Simulation summary

crystal	space group	functional	remark	result
B2 HfRu	Pm-3m	PET-OMAD-S (machine-learned potential)	-	unit cell volume 32.97 Å³; number of atoms in the cell 2; volume per atom 16.49 Å³
Hf3Zr2NbN6	P3m1	SOGGA11	-	unit-cell volume 137.3 Å³; number of formula units Z 1; volume per atom 11.44 Å³
CrNiF6	R-3	HSE06	-	volume of the unit cell (hexagonal axes) 294.3 Å³; number of formula units Z 3; volume per atom 12.26 Å³
Sr3HfMn2O9	P4/mmm	CHGNet 0.3.0 (machine-learned potential)	not the ground state	unit cell volume 190.6 Å³; number of atoms in the cell 15